silver manganese iodide AgMn3I8 in C2/m by r2SCAN+U+rVV10 => field gradient Vzz (Ag) -0.29 ×10²¹ V/m², field gradient's asymmetry (Ag) 0.93
Ba2SrSbO6 in R-3 by DFT-r2SCAN => field gradient Vzz (Ba) 4.05 ×10²¹ V/m², field gradient's asymmetry (Ba) 0.00, quadrupole coupling size (Ba) 23.1 MHz, highest NQR line (Ba) 11.6 MHz, field gradient Vzz (Sr) 2.88 ×10²¹ V/m², field gradient's asymmetry (Sr) 0.00
calcium iron palladium nitride Ca2FePdN in P4/mmm by DFT-r2SCAN => field gradient Vzz (N) -1.36 ×10²¹ V/m², field gradient's asymmetry (N) 0.00, quadrupole coupling size (N) 0.673 MHz, highest NQR line (N) 0.505 MHz
Ca6Bi2NS in Fm-3m by r2SCAN+rVV10 => field gradient Vzz (Ca) -6.99 ×10²¹ V/m², field gradient's asymmetry (Ca) 0.00, quadrupole coupling size (Ca) 6.90 MHz, highest NQR line (Ca) 1.48 MHz, field gradient Vzz (Bi) 0.00 ×10²¹ V/m², field gradient Vzz (N) 0.00 ×10²¹ V/m²